crystal, space group, method, result
CaY2Ni4Ga2, C2/m, r2SCAN, colour CIELAB (L*) 77; colour CIELAB (a*) 3; colour CIELAB (b*) -1; colour CIELAB (C*) 3
Y2Ag3Ga, Pmm2, r2SCAN, colour CIELAB (L*) 81; colour CIELAB (a*) -1; colour CIELAB (b*) 14; colour CIELAB (C*) 14
Pt3Si, P4/mbm, r2SCAN, colour CIELAB (L*) 79; colour CIELAB (a*) 1; colour CIELAB (b*) 4; colour CIELAB (C*) 4
YRu2Sb2, I4/mmm, r2SCAN, colour CIELAB (L*) 72; colour CIELAB (a*) 1; colour CIELAB (b*) 5; colour CIELAB (C*) 5
ScPdZn11, C2/m, r2SCAN, colour CIELAB (L*) 80; colour CIELAB (a*) 5; colour CIELAB (b*) -1; colour CIELAB (C*) 5
Pd4CuGa, Cmmm, r2SCAN, colour CIELAB (L*) 81; colour CIELAB (a*) 2; colour CIELAB (b*) 6; colour CIELAB (C*) 6
Y5ScAg6, Cmmm, r2SCAN, colour CIELAB (L*) 70; colour CIELAB (a*) 9; colour CIELAB (b*) 8; colour CIELAB (C*) 12
PtSnSi, R-3m, r2SCAN, colour CIELAB (L*) 84; colour CIELAB (a*) 6; colour CIELAB (b*) 7; colour CIELAB (C*) 9
LaZnGa4, P6/mmm, r2SCAN, colour CIELAB (L*) 86; colour CIELAB (a*) 0.00; colour CIELAB (b*) 4; colour CIELAB (C*) 4
Ti2Pd9Cu, P4/mmm, r2SCAN, colour CIELAB (L*) 84; colour CIELAB (a*) 1; colour CIELAB (b*) 0.00; colour CIELAB (C*) 1
CsBa2Mn2H11, I4/mmm, r2SCAN, colour CIELAB (L*) 48; colour CIELAB (a*) -13; colour CIELAB (b*) 19; colour CIELAB (C*) 23
Sr2Cu5Zn4, Fmmm, r2SCAN, colour CIELAB (L*) 88; colour CIELAB (a*) -1; colour CIELAB (b*) 12; colour CIELAB (C*) 12
MgVCoRu, F-43m, r2SCAN, colour CIELAB (L*) 84; colour CIELAB (a*) 1; colour CIELAB (b*) 0.00; colour CIELAB (C*) 1
YPd2Zn10, Fmmm, r2SCAN, colour CIELAB (L*) 83; colour CIELAB (a*) 4; colour CIELAB (b*) 7; colour CIELAB (C*) 8
Rh3BSb, P-1, r2SCAN, colour CIELAB (L*) 78; colour CIELAB (a*) 1; colour CIELAB (b*) 4; colour CIELAB (C*) 4
CaNi, Pnma, r2SCAN, colour CIELAB (L*) 76; colour CIELAB (a*) -1; colour CIELAB (b*) -2; colour CIELAB (C*) 2
Sr2IrAl, R3m, r²SCAN+rVV10, colour CIELAB (L*) 72; colour CIELAB (a*) 0.00; colour CIELAB (b*) -8; colour CIELAB (C*) 8
Cu7Ag, Fm-3m, r2SCAN, colour CIELAB (L*) 86; colour CIELAB (a*) 1
BaCaPd, Pmma, r²SCAN+rVV10, colour CIELAB (L*) 75; colour CIELAB (a*) 0.00; colour CIELAB (b*) 3; colour CIELAB (C*) 3
La6NiOs2Br3, C2/m, r²SCAN+rVV10, colour CIELAB (L*) 67; colour CIELAB (a*) -3; colour CIELAB (b*) -1; colour CIELAB (C*) 3
LaPdHg, P-62m, r2SCAN, colour CIELAB (L*) 77; colour CIELAB (a*) 3; colour CIELAB (b*) 14; colour CIELAB (C*) 14
SrPdPtIn5, Imm2, r2SCAN, colour CIELAB (L*) 85; colour CIELAB (a*) 0.00; colour CIELAB (b*) 6; colour CIELAB (C*) 6
MnPd5Sb, P4/mmm, r2SCAN, colour CIELAB (L*) 82; colour CIELAB (a*) 1; colour CIELAB (b*) 3; colour CIELAB (C*) 3
Pd5Pt6Zn, Immm, r2SCAN, colour CIELAB (L*) 88; colour CIELAB (a*) 1; colour CIELAB (b*) 4; colour CIELAB (C*) 4